Simulation summary

[r²SCAN] ilmenite-type lithium metatantalate [R-3, No. 148]: G-modulus = 40.0 GPa, Young modulus = 105 GPa, Poisson ratio = 0.31, density = 7.01 g/cm³, bulk modulus B = 84.5 GPa, Ranganathan–Ostoja-Starzewski anisotropy index = 3.9; vs experiment: LiTaO3 (R3c): Young's modulus 200 GPa (approximate value); LiTaO3 (trigonal (3m), R3c): density 7.46 g/cm³ (single crystal); LiTaO3 (trigonal, R3c): shear modulus 92.02 GPa (298 K, Hill average of single-crystal elastic constants), Poisson's ratio 0.207 (298 K, Hill average of measured adiabatic single-crystal elastic constants), bulk modulus 126.36 GPa (298 K, adiabatic, Hill average of single-crystal elastic constants)
[r²SCAN] MgTaB4 [P6/mmm, No. 191]: G-modulus = 188 GPa, Young modulus = 434 GPa, Poisson ratio = 0.16, density = 7.35 g/cm³, bulk modulus B = 204 GPa, Ranganathan–Ostoja-Starzewski anisotropy index = 0.93
[r²SCAN] YCo3P2 [Pmmn, No. 59]: G-modulus = 106 GPa, Young modulus = 266 GPa, Poisson ratio = 0.26, density = 7.00 g/cm³, bulk modulus B = 183 GPa, Ranganathan–Ostoja-Starzewski anisotropy index = 0.16
[r²SCAN] TiWN2 [P4/mmm, No. 123]: G-modulus = 128 GPa, Young modulus = 342 GPa, Poisson ratio = 0.33, density = 11 g/cm³, bulk modulus B = 342 GPa, Ranganathan–Ostoja-Starzewski anisotropy index = 2.2
[r²SCAN+rVV10] Ca2YAgSe4 [P2/m, No. 10]: G-modulus = 31.0 GPa, Young modulus = 79.5 GPa, Poisson ratio = 0.28, density = 4.97 g/cm³, bulk modulus B = 60.8 GPa, Ranganathan–Ostoja-Starzewski anisotropy index = 0.34
[r²SCAN+rVV10] TlSb3S5 [P21/c, No. 14]: G-modulus = 13 GPa, Young modulus = 33 GPa
[r²SCAN] ordered MgGa1.5Al1.5 [Pmmm, No. 47]: G-modulus = 25.3 GPa, Young modulus = 67.1 GPa, Poisson ratio = 0.33, density = 4.05 g/cm³, bulk modulus B = 63.6 GPa, Ranganathan–Ostoja-Starzewski anisotropy index = 0.21
[r²SCAN] BaPtSbO6 [P312, No. 149]: G-modulus = 36.8 GPa, Young modulus = 97.9 GPa, Poisson ratio = 0.33, density = 6.48 g/cm³, bulk modulus B = 90.1 GPa, Ranganathan–Ostoja-Starzewski anisotropy index = 1.2
[r²SCAN] BaMn3O6 [C2/m, No. 12]: G-modulus = 74 GPa, Young modulus = 189 GPa
[r²SCAN] Y3Pd2Ge4 [C2/m, No. 12]: G-modulus = 51.5 GPa, Young modulus = 132 GPa, Poisson ratio = 0.29, density = 7.08 g/cm³, bulk modulus B = 102 GPa, Ranganathan–Ostoja-Starzewski anisotropy index = 0.79
[GGA-PBEsol] Sc8As4Se3 [C2/m, No. 12]: G-modulus = 53 GPa, Young modulus = 130 GPa
[r²SCAN] Sc7SnS5 [Cmcm, No. 63]: G-modulus = 46.9 GPa, Young modulus = 121 GPa, Poisson ratio = 0.29, density = 3.96 g/cm³, bulk modulus B = 96.7 GPa, Ranganathan–Ostoja-Starzewski anisotropy index = 0.61